| Crystal | Space group | Functional | Cell volume V (20 atoms) [Å³] |
|---|---|---|---|
| strontianite (SrCO3) | Pnma | HSE | 262.4 |